DFT results

zirconium platinum germanide (ZrPtGe) (F-43m, no. 216)
functional: PET-OMAD, quasi-harmonic to first order, at constant pressure (on a structure that the potential relaxed and DFT didn't)
heat capacity at constant pressure at 300 K by a learned potential: 71.4 J/(mol K)

potassium barium phosphide (KBaP) (F-43m, no. 216), element: Ba
functional: r²SCAN+rVV10, harmonic
ratio of upper to lower edge energy of the lowest-energy phonon gap with the r2SCAN meta-GGA (taken as 1 if gapless): 1.12
r2SCAN zero-point vibrational energy: 23.0 meV/atom
vib. entropy (298 K, r2SCAN): 123.0 J/(mol K)
isochoric heat capacity at 298 K from r2SCAN harmonic lattice dynamics: 72.3 J/(mol K)
mean vibration frequency of barium atoms with the r²SCAN meta-GGA: 76 cm-1
r2SCAN+vdW rms vibrational amplitude of Ba per Cartesian direction at 298 K: 0.122 angstrom